We ran DFT (r2SCAN) on Ba2ScTaS6 in P21/c and found that its wavenumber ν̃ of the most intense IR line is 115 cm⁻¹, its maximum IR mode intensity is 1819 km/mol, its total IR intensity is 12673 km/mol and its highest infrared-active longitudinal optical mode frequency is 390 cm⁻¹. We ran r2SCAN+rVV10 and r2SCAN on CsCl-type RbBr in Pm-3m and found that its wavenumber ν̃ of the most intense IR line is 86 cm⁻¹, its maximum IR mode intensity is 104 km/mol, its total IR intensity is 104 km/mol and its highest infrared-active longitudinal optical mode frequency is 129 cm⁻¹. Experiment gives RbBr (rock salt, Fm-3m) a zone-centre LO phonon of 126 cm⁻¹. We ran r2SCAN+rVV10 and r2SCAN on Al₂As₄Ba₃ in Pnma and found that its wavenumber ν̃ of the most intense IR line is 254 cm⁻¹, its maximum IR mode intensity is 458 km/mol, its total IR intensity is 3085 km/mol and its highest infrared-active longitudinal optical mode frequency is 373 cm⁻¹. When orthorhombic CoNdO₃ in Pnma is calculated with r2SCAN+U, the wavenumber ν̃ of the most intense IR line is 484 cm⁻¹, the maximum IR mode intensity is 524 km/mol, the total IR intensity is 4723 km/mol and the highest infrared-active longitudinal optical mode frequency is 674 cm⁻¹. When InIr₂Nb₂Sb in I-42d is calculated with DFT (r2SCAN), the wavenumber ν̃ of the most intense IR line is 192 cm⁻¹, the maximum IR mode intensity is 1747 km/mol, the total IR intensity is 2707 km/mol and the highest infrared-active longitudinal optical mode frequency is 245 cm⁻¹. When monoclinic NaO₅PV is calculated with r2SCAN+U and HSE06, the wavenumber ν̃ of the most intense IR line is 744 cm⁻¹, the maximum IR mode intensity is 1986 km/mol, the total IR intensity is 8672 km/mol and the highest infrared-active longitudinal optical mode frequency is 1151 cm⁻¹. When F₈SiZn₂ in C2/m is calculated with DFT (r2SCAN), the wavenumber ν̃ of the most intense IR line is 718 cm⁻¹, the maximum IR mode intensity is 812 km/mol, the total IR intensity is 3520 km/mol and the highest infrared-active longitudinal optical mode frequency is 834 cm⁻¹. We ran DFT (r2SCAN) on BaTi6O13 in P-1 and found that its wavenumber ν̃ of the most intense IR line is 216 cm⁻¹, its maximum IR mode intensity is 2295 km/mol, its total IR intensity is 36390 km/mol and its highest infrared-active longitudinal optical mode frequency is 864 cm⁻¹. We ran DFT (r2SCAN) on Ge₃O₈Zn₂ in P4₃32 and found that its wavenumber ν̃ of the most intense IR line is 539 cm⁻¹, its maximum IR mode intensity is 2400 km/mol, its total IR intensity is 8381 km/mol and its highest infrared-active longitudinal optical mode frequency is 778 cm⁻¹.